First-principles data

Crystal & Symmetry & System & Theory & Single-grain lattice thermal conductivity κl (a axis, 100 nm grain) [W/m·K] & b-axis lattice thermal conductivity of a single 100 nm grain [W/m·K] & Lattice contribution to the thermal conductivity along c within one grain of size 100 nm [W/m·K] \\
\hline
HgZnS2 & Pmc21 & at a temperature of 300 K & r2SCAN meta-GGA & 2.2 & 0.75 & 1.0 \\
Na3Y2ScSe6 & C2/m & at a temperature of 600 K & r2SCAN+rVV10 & 1.9 & 1.8 & 0.92 \\
Cs2KBP2 & C2/m & at a temperature of 300 K & r2SCAN+rVV10 & 0.37 & 0.51 & 0.37 \\
β-tellurium dioxide & Pbca & at a temperature of 300 K & r2SCAN+rVV10 & 3.0 & 5.2 & 0.96 \\